formula & space group & theory & volume of the conventional unit cell (Z = 4) [Å³] \\
\hline
RbSbTeO6 & Imma & DFT-PBE & 549.7 \\